HSE run on MgMo0.25Cr0.75O4 (C2/m), random alloy finished: energy gap to the conduction band edge at the zone-boundary point k = (1, 0, −0.5) = 3.97 eV, conduction band edge near k = (0.27, 0, −0.31) relative to the VBM = 3.98 eV, conduction band edge near k = (0.81, 0, 0.23) relative to the VBM = 4.01 eV, energy gap to the conduction band edge at the zone-boundary point k = (1, 0, 0) = 4.04 eV